Simulation summary

[DFT-PBE] SnTi2O6 (C222): unit cell volume = 385.1 Å³, number of formula units Z = 2, volume per atom = 21.40 Å³
[LAK] Rh3PtAl4 (P4/mmm): conventional cell volume = 110.8 Å³, number of atoms in the cell = 8, volume per atom = 13.85 Å³
[DFT-HSE06] zinc orthovanadate (Zn3V2O8) (P-1): unit cell volume = 163.6 Å³, number of atoms in the cell = 13, volume per atom = 12.58 Å³
[DFT-r2SCAN] SrAuZn2Ge (Fmm2): unit-cell volume = 409.9 Å³, number of atoms in the cell = 20
[DFT (LDA)] W4GeSi7 (Pmm2): cell volume V = 161.0 Å³, number of atoms in the cell = 12
[DFT-PBEsol] PbZnSe2 (R-3m): conventional cell volume (hexagonal axes, Z = 3) = 275.5 Å³
[DFT-r2SCAN] La3SbO7 (Cmcm): volume of the unit cell = 661.3 Å³, number of formula units Z = 4
[BEEF-vdW] BaHgS2 (Pmc21): cell volume V = 472.5 Å³, number of formula units Z = 4